Calculated properties

cubic strontium zirconate (Pm-3m) was studied in revPBE, where its unit cell volume (Z = 1) equals 74.16 Å³.